First-principles data

r2SCAN + SOC gives electrons in Ti3Pt4Sb4 (space group I-42m) (remark: The undoped crystal's own electrons and holes change the coefficient by 10 μV/K or more up to 10¹⁹ per cm³ at 900 K, and the second set's often at heavier doping and lower temperature too. Those values hang on the gap, and on giving electrons and holes the same relaxation time. HSE06 gives these bands a gap of 1.37 eV) a thermopower S with 1e+18 carriers/cm³ at 300 K of -496 uV/K, a thermopower S with 1e+19 carriers/cm³ at 300 K of -301 uV/K, a thermopower S with 1e+20 carriers/cm³ at 300 K of -137 uV/K and a thermopower S with 1e+21 carriers/cm³ at 300 K of -75 uV/K.
r2SCAN+rVV10 gives C4H14N2O7S2Zn (space group P-1, No. 2) a conduction-band density-of-states effective mass of 3.8 m_e, an effective conduction band density of states (300 K) of 1.9e+20 cm⁻³, a CB1–CB2 separation of 0.10 eV, an effective mass (holes) of 5.3 m_e, a hole DOS mass mdh of 10 m_e and an effective density of states in the valence band at 300 K of 7.9e+20 cm⁻³.
BEEF-vdW gives Nb2 O12 Sc5 (space group C2/m, No. 12) a DOS within ~0.4 eV of EF of 0.070 states/eV per atom.
r2SCAN+U gives Fe2 Ni1 O12 P3 (space group R-3c, No. 167) a phonon contribution to the Helmholtz free energy (T = 50 K) of 86 meV per atom, a phonon contribution to the Helmholtz free energy (T = 100 K) of 84 meV per atom, a phonon contribution to the Helmholtz free energy (T = 200 K) of 76 meV per atom, a phonon contribution to the Helmholtz free energy (T = 298 K) of 62 meV per atom, a phonon contribution to the Helmholtz free energy (T = 600 K) of -14 meV per atom and a phonon contribution to the Helmholtz free energy (T = 1000 K) of -167 meV per atom.